Calculated properties

Cr2Th2C3 (C2/m) | r2SCAN | occupied C 2p band center relative to the Fermi level: -3.20 eV